Computed values

Ag2CdSnS3Se in Cm was studied in PBEsol, where its enthalpy of formation equals -0.34 eV atom⁻¹. Mg3MnAu6 in P21/m, #11 was studied in r2SCAN, where its nearest-neighbour bond length d(Mn–Au) equals 2.72 Å, its nearest-neighbour bond length d(Mg–Au) equals 2.74 Å and its Au–Au nearest-neighbor distance equals 2.85 Å. hexagonal K3Sb was studied in phonons at Γ and the response to a field (r2SCAN+rVV10), where its relative permittivity εr (static, AMSET input) equals 10.8 and its effective polar-mode energy Epo equals 13 meV. Within r2SCAN+rVV10 with HSE06 band edges, a Se-on-Zn antisite defect (SeZn) in Zn3Te2Se in Cc, #9 (site 4a at 0.03 0.42 0.02) (remark: further charges may be stable) is found to have a ZPL (h⁺ capture at q = -2) of 1.31 eV, an E_rel (h⁺ capture at q = -2) of 0.53 eV, an avg. phonon energy (h⁺ capture at q = -2) of 8 meV, a lower limit of the Huang-Rhys parameter for hole capture at q = -2 of 69.4, a classical barrier height Eb for nonradiative h⁺ capture at q = -2 of 0.29 eV and an emission peak energy for radiative hole capture in charge state -2 of 0.78 eV. Within r2SCAN, AuGaCr4S8 in F-43m is found to have an elastic stiffness C11 of 141 GPa, an elastic stiffness C12 of 73.4 GPa and an elastic stiffness C44 of 44.9 GPa. KCuZnTiS4 in Ama2, #40 was studied in r2SCAN, where its theoretical density equals 3.01 g/cm³, its energy above the convex hull of competing phases equals 51 meV/atom and its atomization energy per atom equals 4.02 eV atom⁻¹. an AlOCl/Bi2Se3 van der Waals heterostructure was studied in r2SCAN+rVV10 with HSE06 band edges, where its conduction-band offset (AlOCl minus Bi2Se3) equals 4.02 eV. SrIrAl in Pbcm, #57 was studied in r2SCAN, where its nearest-neighbour bond length d(Ir–Al) equals 2.49 Å and its nearest-neighbour bond length d(Sr–Ir) equals 3.11 Å. Ni3AgSn2Sb in Cm (-1.5% biaxial strain in the (100) plane) was studied in r2SCAN, where its unit-cell parameter a equals 12.27 Å, its lattice parameter b equals 4.062 Å, its c-axis lattice parameter equals 4.977 Å, its theoretical density equals 8.940 g/cm³, its mean NN distance equals 2.525 Å and its shortest Ni–neighbor distance in the first coordination shell equals 2.485 Å. Within r2SCAN, K2La(NO3)5·2H2O in Fdd2, #43 is found to have a CBM effective mass of 19.00 mₑ. Y5P4Se in C2/m was studied in r2SCAN, where its nearest-neighbour bond length d(Y–P) equals 2.78 Å and its nearest-neighbour bond length d(Y–Se) equals 2.92 Å. Within r2SCAN, In3AsS3 in Cm, #8 (remark: doubtful) is found to have an orientationally averaged effective hole mass (harmonic average) of 0.699 mₑ. LaYNi2 in Pmc21 was studied in r2SCAN, where its interband part of Im ε(ω) at a photon energy of 3 eV equals 13 and its interband part of Im ε(ω) at a photon energy of 5 eV equals 5.9. hexagonal Cr2AlC (10-10) grown on cubic GaN (110) was studied in r2SCAN+rVV10 (remark: this method failed a lab check: work of separation), where its work of separation per unit area equals 1.44 J m-2. Within r2SCAN, LaNi3In2 in P-62m is found to have a mean Bader basin volume V_Bader of La of 21.8 Å³, a mean Bader basin volume V_Bader of Ni of 15.3 Å³ and a mean Bader basin volume V_Bader of In of 20.3 Å³. CaPd2PtB in P4/mmm, #123 was studied in r2SCAN, where its Vzz(Ca) equals 1.74 ×10²¹ V/m², its Ca-site field-gradient asymmetry parameter equals 0.00, its absolute value of eQV_zz/h at the calcium nucleus equals 1.72 MHz, its highest NQR transition frequency for Ca equals 0.368 MHz, its Vzz(Pd) equals -5.93 ×10²¹ V/m² and its Pd-site field-gradient asymmetry parameter equals 0.72. rock-salt MgS in Fm-3m was studied in r2SCAN (remark: no self-trapped carrier was found), where its STH binding energy equals 0.00 eV. Within PBEsol, ZrSiC2 in P3m1, #156 is found to have a lowest zone-centre optic mode frequency (negative when imaginary) of 166.4 cm⁻¹. orthorhombic LiO2 was studied in derived from displacements and Berry phases for the dielectric response (r2SCAN), where its lowest polar phonon frequency equals 251 cm⁻¹. Pt4PdZn5 in P4/mmm was studied in r2SCAN+SOC (remark: doubtful: it includes the strain energy of another functional's geometry), where its enthalpy of formation equals -0.59 eV atom⁻¹. Mg replacing Y (MgY) in Y5ScN6 in C2/m, #12 (site 4g at 0 0.34 0) was studied in HSE06, where its acceptor level (-1/0) above Ev equals 0.00 eV and its acceptor level (-1/0) below Ec equals 1.07 eV. Within r2SCAN+rVV10, C32H16GeI4N8 in P-1, #2 is found to have an E_above_hull of 242 meV/atom, an atomization energy per atom of 5.41 eV atom⁻¹, a theoretical density of 2.40 g/cm³ and a SOC-corrected formation energy of 0.036 eV atom⁻¹. Within r2SCAN+U, Cu2MnO4 in I41/amd, #141 is found to have a Vzz(Cu) of -15.0 ×10²¹ V/m², a Cu-site field-gradient asymmetry parameter of 0.17, an absolute value of eQV_zz/h at the copper nucleus of 79.7 MHz, a highest NQR transition frequency for Cu of 40.0 MHz, a Vzz(Mn) of -1.18 ×10²¹ V/m² and a Mn-site field-gradient asymmetry parameter of 0.00. Within r2SCAN, Co5Ge7 in I4mm, #107 is found to have a nearest-neighbour bond length d(Co–Ge) of 2.27 Å. Within r2SCAN, GdYScSbO7 in Imma is found to have a Gd a-axis RMS displacement at 298 K of 0.084 Å, a b-axis RMS displacement of Gd at 298 K of 0.067 Å, a 298 K rms displacement ⟨u_c²⟩^(1/2) of gadolinium atoms of 0.075 Å, an Y a-axis RMS displacement at 298 K of 0.072 Å, a b-axis RMS displacement of Y at 298 K of 0.083 Å and a 298 K rms displacement ⟨u_c²⟩^(1/2) of yttrium atoms of 0.085 Å. Sc4VRu5 in P4/mmm, #123 was studied in r2SCAN, where its (ρλ)_max (worst transport axis) equals 20.3 ×10⁻¹⁶ Ω m². Within r2SCAN, Na2Ca3Ta2O9 in R32 is found to have an absolute value of eQV_zz/h at the tantalum nucleus of 1860 MHz and a highest NQR transition frequency for Ta of 399 MHz. Within HSE06, BiSeI in Pnma, #62 is found to have a high-frequency relative permittivity of 8.97, a refraction index of 3.00, a birefringence magnitude of 0.639, a below-bandgap Fresnel reflectance of 0.249 and an electronic contribution to the polarizability of 17.2 Å³ per formula unit. Within r2SCAN, I substituting for Te (site 1 of 5) in Ga7Te10 in R32 (1 in 20) is found to have a substitutional energy of 0.88 eV. Within r2SCAN, GdB4 in P4/mbm, #127 is found to have a Vzz(Gd) of -4.89 ×10²¹ V/m², a Gd-site field-gradient asymmetry parameter of 0.94, an absolute value of eQV_zz/h at the gadolinium nucleus of 150 MHz and a highest NQR transition frequency for Gd of 85.3 MHz. Within HSE06, Yb replacing Al (YbAl) in a-Al50N50 (mean over sites) (remark: this method missed its lab check in oxides; a learned potential made the glass) is found to have a vertical (Franck–Condon) -1 → 0 transition level above the VBM of 2.15 eV and an E_CBM − ε_vert(-1→0) of 1.37 eV. As replacing Zn (AsZn) in wurtzite ZnO (1 in 24) was studied in PBEsol, where its substitutional energy equals 2.82 eV.